[r2SCAN+rVV10] D019 Ti3Al (0001)/antifluorite K2Te (111) (remark: this method failed a lab check: work of separation): work per unit area to separate the interface into two free surfaces = 0.915 J/m²
[r2SCAN+rVV10] Pt (111) deposited on fluorite-type ThO2 (111) (remark: this method failed a lab check: a work of adhesion's change between two substrates): reversible work per unit area to separate the interface into two free surfaces = 1.35 J/m², work of adhesion (capped at twice the metal surface energy) = 1.35 J/m², Young contact angle θY = 111 deg
[r2SCAN+rVV10] Pm-3m AuZn(100) on P4mm BaTiO3(100) (remark: this method failed a lab check: work of separation): work per unit area to separate the interface into two free surfaces = 1.28 J/m²
[r2SCAN+rVV10] rhombohedral Ba2NF (01-12)/hexagonal MoTe2 (0001), fit 2: work per unit area to separate the interface into two free surfaces = 0.457 J/m², shortest nearest-neighbor distance across the interface = 3.54 Å
[r2SCAN+rVV10] Ag (111) deposited on ilmenite-type ZnTiO3 (0001) (remark: this method failed a lab check: a work of adhesion's change between two substrates): reversible work per unit area to separate the interface into two free surfaces = 0.950 J/m², work of adhesion (capped at twice the metal surface energy) = 0.952 J/m², Young contact angle θY = 103 deg
[r2SCAN+rVV10] β-Ta2N (11-2-1)/rhombohedral PdCoO2 (01-15): work per unit area to separate the interface into two free surfaces = 3.64 J/m², shortest nearest-neighbor distance across the interface = 1.95 Å, ΔΦ (Ta2N relative to PdCoO2) = 0.00 eV
[r2SCAN+rVV10] tetragonal NbPd3 (001)/hexagonal Cr2AlC (0001), fit 2: work per unit area to separate the interface into two free surfaces = 5.11 J/m², shortest nearest-neighbor distance across the interface = 2.42 Å, ΔΦ (NbPd3 relative to Cr2AlC) = 0.0670 eV
[r2SCAN+rVV10] cubic TmMg (100)/rhombohedral SrCeN2 (10-14) (remark: this method failed a lab check: work of separation): work per unit area to separate the interface into two free surfaces = 2.34 J/m²
[r2SCAN+rVV10] Fm-3m LaH2(111) on Pmmn Ag3Sn(100): work per unit area to separate the interface into two free surfaces = 1.53 J/m², shortest nearest-neighbor distance across the interface = 2.12 Å, ΔΦ (LaH2 relative to Ag3Sn) = -1.98 eV
[r2SCAN+rVV10] Im-3m Mo(110) on C2/c Ta2O5(110) (remark: this method failed a lab check: work of separation): work per unit area to separate the interface into two free surfaces = 1.63 J/m²
[r2SCAN+rVV10] hexagonal NbN (10-10)/rhombohedral GeTe (11-20) (remark: this method failed a lab check: work of separation): work per unit area to separate the interface into two free surfaces = 0.70 J/m²
[r2SCAN+rVV10] P-3m1 Li2CeP2(10-11) on F-43m AlP(100): work per unit area to separate the interface into two free surfaces = 1.19 J/m², shortest nearest-neighbor distance across the interface = 2.31 Å, interfacial dipole energy = -1.52 eV